[r2SCAN meta-GGA] Nb2Tc (I4/mmm): theoretical density = 9.40 g/cm3, cohesive energy of the solid = 6.67 eV/atom, D(EF) = 0.423 per eV per atom
[r2SCAN meta-GGA] HgTa2Hf2Si (F222): theoretical density = 14.05 g/cm3, energy above the lowest-energy combination of other phases = 219 meV atom⁻¹, cohesive energy of the solid = 5.82 eV/atom, D(EF) = 0.32 per eV per atom
[r2SCAN+rVV10] MgCd7Te8 (F-43m): theoretical density = 5.52 g/cm3, energy above the lowest-energy combination of other phases = 1 meV atom⁻¹, cohesive energy of the solid = 2.53 eV/atom
[r2SCAN meta-GGA] Sn5Te6 (C2/m): theoretical density = 6.22 g/cm3, energy above the lowest-energy combination of other phases = 11 meV atom⁻¹, cohesive energy of the solid = 2.95 eV/atom, D(EF) = 0.45 per eV per atom